Within r2SCAN+rVV10, C12H10CuN2O6 (space group Cc) is found to have a stiffness coefficient c44 of 7.6 GPa, a stiffness coefficient c55 of 9.9 GPa, a stiffness coefficient c66 of 10.7 GPa, a stiffness coefficient c15 of -2.4 GPa, a stiffness coefficient c25 of 0.7 GPa and a stiffness coefficient c35 of -15.2 GPa.